NiRhPtSn in F-43m, No. 216
functional: r2SCAN meta-GGA
average QTAIM atomic volume of Ni: 11.0 Å3
average QTAIM atomic volume of Rh: 16.1 Å3
average QTAIM atomic volume of Pt: 18.5 Å3
average QTAIM atomic volume of Sn: 13.9 Å3

Y5GeTe5 in C2/m
functional: r2SCAN+rVV10
average QTAIM atomic volume of Y: 16.6 Å3
average QTAIM atomic volume of Ge: 37.4 Å3
average QTAIM atomic volume of Te: 43.4 Å3

LiN in Immm, No. 71
functional: r2SCAN meta-GGA
average QTAIM atomic volume of Li: 3.0 Å3
average QTAIM atomic volume of N: 14.9 Å3

Sc$_{2}$HfRh in Cmcm, No. 63
functional: r2SCAN meta-GGA
average QTAIM atomic volume of Sc: 13.0 Å3
average QTAIM atomic volume of Hf: 27.1 Å3
average QTAIM atomic volume of Rh: 30.0 Å3

Zr$_{3}$Zn$_{2}$ in P4$_{2}$/mnm, No. 136
functional: r2SCAN meta-GGA
average QTAIM atomic volume of Zr: 19.0 Å3
average QTAIM atomic volume of Zn: 20.5 Å3

Hf2CoNi in P4/mmm
functional: r2SCAN meta-GGA
average QTAIM atomic volume of Hf: 14.2 Å3
average QTAIM atomic volume of Co: 17.4 Å3
average QTAIM atomic volume of Ni: 17.6 Å3

MgCo$_{5}$Zn$_{7}$ in Imm2, No. 44
functional: r2SCAN meta-GGA
average QTAIM atomic volume of Mg: 6.2 Å3
average QTAIM atomic volume of Co: 13.4 Å3
average QTAIM atomic volume of Zn: 14.4 Å3

Ho3Ni6Si2 in Im-3m
functional: r2SCAN meta-GGA
average QTAIM atomic volume of Ho: 16.2 Å3
average QTAIM atomic volume of Ni: 13.4 Å3
average QTAIM atomic volume of Si: 16.4 Å3

Hg$_{2}$TaV$_{2}$S$_{6}$ in P-1, No. 2
functional: r2SCAN+rVV10
average QTAIM atomic volume of Hg: 33.9 Å3
average QTAIM atomic volume of Ta: 11.7 Å3
average QTAIM atomic volume of V: 9.0 Å3
average QTAIM atomic volume of S: 24.5 Å3

NaNiPaSe$_{3}$ in Cmcm, No. 63
functional: r2SCAN meta-GGA
average QTAIM atomic volume of Na: 10.1 Å3
average QTAIM atomic volume of Ni: 14.2 Å3
average QTAIM atomic volume of Pa: 19.8 Å3
average QTAIM atomic volume of Se: 31.7 Å3

TaCu4Au5 in P4/mmm
functional: r2SCAN meta-GGA
average QTAIM atomic volume of Ta: 14.3 Å3
average QTAIM atomic volume of Cu: 11.0 Å3
average QTAIM atomic volume of Au: 18.5 Å3

RbKHI3 in Cmcm
functional: r2SCAN+rVV10
average QTAIM atomic volume of Rb: 30.5 Å3
average QTAIM atomic volume of K: 23.1 Å3
average QTAIM atomic volume of H: 5.6 Å3
average QTAIM atomic volume of I: 60.9 Å3